r2SCAN gives BiScB₂O₆ (space group R3̄) an electric field gradient V_zz at Bi of -8.17 ×10²¹ V/m², a Bi quadrupolar asymmetry parameter η_Q of 0.00, a Bi quadrupolar coupling constant C_Q (absolute value) of 83.3 MHz, a maximum bismuth nuclear quadrupole resonance (NQR) frequency of 13.9 MHz, an electric field gradient V_zz at Sc of -1.39 ×10²¹ V/m² and a Sc quadrupolar asymmetry parameter η_Q of 0.00.
r²SCAN+U predicts that NiZnPbO₄ (space group Imma) has an electric field gradient V_zz at Pb of -17.9 ×10²¹ V/m², a Pb quadrupolar asymmetry parameter η_Q of 0.48, an electric field gradient V_zz at Zn of -1.04 ×10²¹ V/m², a Zn quadrupolar asymmetry parameter η_Q of 0.47, a Zn quadrupolar coupling constant C_Q (absolute value) of 3.08 MHz and a maximum zinc nuclear quadrupole resonance (NQR) frequency of 0.888 MHz.